DFT results

tetragonal Ti<sub>2</sub>InSb<sub>3</sub> (P-4m2)
functional: PET-OMAD-S (machine-learned potential)
unit cell volume (Z = 1): 127.6 Å³

cubic AuSn<sub>2</sub> (Pa-3)
functional: r2SCAN+rVV10
unit cell volume: 296.6 Å³
number of formula units Z: 4

monoclinic In<sub>2</sub>GaAlSbAs<sub>3</sub> (Cm)
functional: vdW-DF-C09
unit cell volume: 881.5 Å³
number of atoms in the cell: 32

Y4Pd4AlBi (P4/m)
functional: PW91
unit cell volume: 223.2 Å³
number of formula units Z: 1

tetragonal CuAgB<sub>2</sub>F<sub>10</sub> (P4)
functional: r²SCAN
unit cell volume (14 atoms): 164.2 Å³

orthorhombic germanium monosulfide
functional: optB86b-vdW
unit cell volume (Z = 4): 165.5 Å³

tetragonal Mo<sub>2</sub>RhNi (P4/mmm)
functional: r²SCAN
unit cell volume (4 atoms): 54.94 Å³
volume per atom: 13.74 Å³

tetragonal Sr<sub>4</sub>BaS<sub>5</sub> (I4/mmm)
functional: r²SCAN
unit cell volume (20 atoms): 576.8 Å³

Li2O (Pnma)
functional: vdW-DF3-opt1
unit cell volume: 91.24 Å³
number of formula units Z: 4

zinc-blende indium(III) antimonide
functional: WC
unit cell volume (Z = 4): 276.5 Å³

Hf4Si2GeZn (P-6m2)
functional: GGA-PBEsol
unit cell volume (8 atoms): 153.5 Å³

tetragonal nickel (Ni) (I4/mmm)
functional: WC
unit cell volume: 20.64 Å³
number of atoms in the cell: 2

MnO<sub>7</sub>SeW (R-3m)
functional: r2SCAN+U+rVV10
unit cell volume (hexagonal axes): 3094 Å³
number of formula units Z: 24
volume per atom: 12.89 Å³

rhombohedral Cd<sub>4</sub>SeTe<sub>3</sub> (R3m)
functional: PET-MAD-S 1.6+D3(BJ) (machine-learned potential)
unit cell volume (hexagonal axes): 790.8 Å³
number of formula units Z: 3
volume per atom: 32.95 Å³

trigonal Te (P3121)
functional: GGA-PBEsol
unit cell volume: 96.08 Å³
number of atoms in the cell: 3
volume per atom: 32.03 Å³

Pb7Si (R3m)
functional: PET-OMat-S (machine-learned potential)
unit cell volume (hexagonal axes, Z = 3): 963.4 Å³